Computed values

BaSrGe(100) surface in Pnma, No. 62; DFT-r2SCAN (remark: on (100), with the saddle 0.03 eV below the gas); barrier to splitting gaseous NH3 in r2SCAN: 0.00 eV
PrTiN2(001) surface in Pmmn, No. 59; DFT-r2SCAN (remark: on (001), with the saddle 0.48 eV below the gas); barrier to splitting gaseous NH3 in r2SCAN: 0.00 eV